Calculated properties

At the DFT-r2SCAN level, cobalt monosilicide in contact with silicon (110), with interfacial Te shows an energy per unit interface area of 1.71 J/m². According to PET-OMAD-S+D3(BJ) (machine-learned potential), monoclinic SiS2 (silicon(IV) sulfide) in P21/c has a lowest optical phonon frequency at Γ (imaginary shown as negative) of 89.21 1/cm. At the DFT-PBEsol level, orthorhombic Ga2BP3 in Cmc21 (-1.5% uniaxial strain along [010]) shows a lowest optical phonon frequency at Γ (imaginary shown as negative) of 95.30 1/cm, an average ε_∞ of 10.97 and a static refractive index n(0) averaged over directions of 3.312. According to DFT-r2SCAN, tetragonal SrMg2Ga in P4/nmm has a volume of 27.2 A^3/atom. According to DFT-r2SCAN, a neutral Nb self-interstitial (Nb_{i}) in orthorhombic NaBaNb2O6 in Cmmm (30-atom cell) has a maximum host-atom displacement of 0.849 Å. At the DFT-r2SCAN level, Y3Au3Sb4 in I-43d shows a phonon mean free path at which the normalized cumulative κ_L reaches 0.5 (BTE with r2SCAN, T = 300 K) of 32.8 nm and a Γ_4ph/Γ_total of heat-carrying phonons at 300 K (r2SCAN, BTE) of 5.1 %. At the DFT-r2SCAN level, rhombohedral Ca2Nd2O3N in R-3m shows a smallest eigenvalue of the plasma frequency tensor of 0.37 eV, an intermediate-to-maximum principal plasma frequency ratio of 1, a solar absorptivity of a planar surface of 55 %, a light transmittance τ_v of a layer of thickness 10 nm under daylight illumination of 64 %, a plasmonic quality factor −ε_1/ε_2 at 633 nm of 0.00 and a R(633 nm) of 39 %. According to DFT-PBEsol, the rock-salt dysprosium monosulfide(110) surface (7.8 Å film) (remark: not the ground state) has a net magnetization of 2.23 μB/atom. According to DFT-r2SCAN, tetragonal TiMo2 in I4/mmm has a Fermi-level density of states of 0.71 per eV per atom. At the DFT-r2SCAN level, cubic PdAl2 in Fm-3m shows an electronic density of states near the Fermi level (within about 0.4 eV) of 0.369 states/eV per atom. According to DFT-r2SCAN, orthorhombic PdCd6 in Cmcm has a volume of 20.5 A^3/atom. At the r2SCAN with spin–orbit coupling level, orthorhombic LaYSe3 in Pnma shows a spin-splitting energy ΔE (VB) of 0.00 meV, a valence-band spin-splitting coefficient α of 0.00 eV Å, a spin splitting of the conduction band of 0.00 meV and a SOC-induced spin-splitting parameter α (conduction band) of 0.00 eV Å.